Computed values

Compound, Space group, System, Method, Remark, Result
ordered Hf0.75Ti0.25SSe, P-3m1, (0001) plane strained biaxially by +1.5%, HSE06+D3(BJ), -, theoretical band gap 0.7 eV
Al0.82Zr0.18Ox glass, -, -, r2SCAN+rVV10, a learned potential made the glass; this method failed its lab check; its conductivities tend to be low, Allen-Feldman thermal conductivity (600 K) 1.67 W/(m K)
Mg0.25Cu0.75WO4, P2/c, randomly substituted solid solution, DFT-HSE06, "The cell didn't keep the structure that is given, since it was strained by 6%, so its values are those of a distorted form", theoretical band gap 3.3 eV
Fr3Rh2H9, P63/mmc, -, DFT-r2SCAN, -, "electrons per atom (filled shells, Rh 4d) 8.3; band centre from the valence band top (filled shells, Rh 4d) -1.62 eV; electrons per atom (filled shells, H 1s) 1.2; band centre from the valence band top (filled shells, H 1s) -2.79 eV"
Na2Tm2B2TeO10, P21/c, -, DFT-r2SCAN, -, electronic permittivity 3.17; ionic permittivity 6.30; refractive index 1.78; birefringence 0.029; reflectance below the gap 0.079; electronic polarisability 19.9 Å³ per formula unit
Tl4CdU3O12, Im-3m, -, r2SCAN shifted to the HSE06 gap, -, refractive index at long wavelengths 2.31; electronic permittivity 5.32; refractive index at 589 nm 2.41; Abbe number 17; onset of direct absorption at 1 per μm 3.33 eV; theoretical onset above band gap 0.33 eV
LaCu12Zn5AlGe5Se24, C2, -, DFT-HSE06, -, volume 23 Å³ per atom
MoS2(0001) [R3m] covered by ScB2(0001) [P6/mmm], -, -, r2SCAN+rVV10 with HSE06 band edges, this method failed a lab check: a barrier's change between two metals on one substrate, electron barrier 0.53 eV; hole barrier 0.88 eV
LiAuGa2Se4, I-4, -, DFT-r2SCAN, -, hole mass (in the ab plane) 1.2 m_e; hole mass (along c) 1.3 m_e
La2InSn, Amm2, -, DFT-r2SCAN, -, resistivity times mean free path along worst axis 60.3 ×10⁻¹⁶ Ω m²; spin polarisation of current 65 %
RbBeCrS3, Cmcm, -, DFT-r2SCAN, -, energy above hull 0.0 meV/atom; cohesive energy 4.06 eV/atom; density 3.27 g/cm³
Sr3Nd4O9, Cc, -, "HSE06 with spin-orbit coupling where it matters, over all directions", without spin-orbit coupling, mean electron mass 1.71 electron masses
VRu2Ir6, C2/m, -, DFT-r2SCAN, -, volume 14 Å³ per atom
Sr3TiVO7, I4mm, -, DFT-r2SCAN, -, mean spins with what they induce (V) 0.87 μB
LuMn2Si2, I4/mmm, -, DFT-r2SCAN, -, mean interband ε2 from 800 to 2500 nm 27
zinc-blende Ge0.5Si0.5, F-43m, "paired Ge-on-Si and Si-on-Ge antisites, charge: 0", DFT-r2SCAN, -, energy to exchange two nearby atoms -0.03 eV